Computed values

Compound & Space group & Functional & Result \\
\hline
orthorhombic TiHf2Mg & Pmm2 & DFT-PBEsol & cell volume 241.5 Å³; number of formula units Z 3 \\
rhombohedral Ga7PAs4Sb2 & R3m & DFT-r2SCAN & volume of the conventional unit cell (hexagonal axes) 1011 Å³; number of atoms in the cell 42 \\